{"compound": "Ti5TaIr2", "space_group": "P-4m2, tetragonal", "system": "193Ir Mössbauer effect", "method": "r2SCAN", "Ir isomer shift δ (vs. Ir metal) [mm/s]": 1.94}
{"compound": "La6IrPd2", "space_group": "P21/c", "system": "193Ir Mössbauer spectrum", "method": "r2SCAN", "Ir isomer shift δ (vs. Ir metal) [mm/s]": 3.95}
{"compound": "CaIrIn3", "space_group": "Pnma, orthorhombic", "system": "193Ir Mössbauer effect", "method": "r2SCAN", "Ir isomer shift δ (vs. Ir metal) [mm/s]": -0.25}
{"compound": "VRu2Ir", "space_group": "Amm2", "system": "193Ir Mössbauer spectrum", "method": "r2SCAN", "Ir isomer shift δ (vs. Ir metal) [mm/s]": 1.24}
{"compound": "VNiIrGa", "space_group": "I-4m2", "system": "193Ir Mössbauer spectrum", "method": "r2SCAN", "Ir isomer shift δ (vs. Ir metal) [mm/s]": 0.72}
{"compound": "RuIrSi2", "space_group": "Cm, monoclinic", "system": "193Ir Mössbauer effect", "method": "r2SCAN", "Ir isomer shift δ (vs. Ir metal) [mm/s]": -0.51}
{"compound": "NiIrSi", "space_group": "Pnma", "system": "193Ir Mössbauer spectrum", "method": "r2SCAN", "Ir isomer shift δ (vs. Ir metal) [mm/s]": -0.14}
{"compound": "VMn2Ir", "space_group": "Fm-3m", "system": "193Ir Mössbauer spectrum", "method": "r2SCAN", "Ir isomer shift δ (vs. Ir metal) [mm/s]": 0.82, "iridium quadrupole splitting Δ [mm/s]": 0.00}
{"compound": "Sc4IrGa3", "space_group": "Pmm2, orthorhombic", "system": "193Ir Mössbauer effect", "method": "r2SCAN", "Ir isomer shift δ (vs. Ir metal) [mm/s]": 1.66}
{"compound": "Sc2IrGa", "space_group": "P4/mmm", "system": "193Ir Mössbauer spectrum", "method": "r2SCAN", "Ir isomer shift δ (vs. Ir metal) [mm/s]": 1.30}
{"compound": "Sr3Ni4Ir2As6", "space_group": "Immm, orthorhombic", "system": "193Ir Mössbauer effect", "method": "r2SCAN", "Ir isomer shift δ (vs. Ir metal) [mm/s]": -0.65}
{"compound": "Sc5Ir2", "space_group": "C2/c, monoclinic", "system": "193Ir Mössbauer effect", "method": "r2SCAN", "Ir isomer shift δ (vs. Ir metal) [mm/s]": 2.96}
{"compound": "CaMnIrSi2", "space_group": "I-4m2, tetragonal", "system": "193Ir Mössbauer effect", "method": "r2SCAN", "Ir isomer shift δ (vs. Ir metal) [mm/s]": 0.26}
{"compound": "Ti4Ir2N", "space_group": "Fd-3m, cubic", "system": "193Ir Mössbauer effect", "method": "r2SCAN", "Ir isomer shift δ (vs. Ir metal) [mm/s]": 1.99}
{"compound": "MgTiIrPt", "space_group": "I-4m2", "system": "193Ir Mössbauer spectrum", "method": "r2SCAN", "Ir isomer shift δ (vs. Ir metal) [mm/s]": 0.72}
{"compound": "BaIrSn2", "space_group": "Cmcm, orthorhombic", "system": "193Ir Mössbauer effect", "method": "r2SCAN", "Ir isomer shift δ (vs. Ir metal) [mm/s]": -0.20}
{"compound": "Ba4IrAg2", "space_group": "C2/m, monoclinic", "system": "193Ir Mössbauer effect", "method": "r2SCAN", "Ir isomer shift δ (vs. Ir metal) [mm/s]": 3.17}
{"compound": "IrPt2Zn5", "space_group": "I4/mmm, tetragonal", "system": "193Ir Mössbauer effect", "method": "r2SCAN", "Ir isomer shift δ (vs. Ir metal) [mm/s]": -0.45}
{"compound": "Mg2IrCu", "space_group": "Fm-3m", "system": "193Ir Mössbauer spectrum", "method": "r2SCAN", "Ir isomer shift δ (vs. Ir metal) [mm/s]": 0.74}
{"compound": "Ir2Al2Si", "space_group": "P-3m1", "system": "193Ir Mössbauer spectrum", "method": "r2SCAN", "Ir isomer shift δ (vs. Ir metal) [mm/s]": 0.41}
{"compound": "ScIrGe", "space_group": "P4/nmm", "system": "193Ir Mössbauer spectrum", "method": "r2SCAN", "Ir isomer shift δ (vs. Ir metal) [mm/s]": -0.17}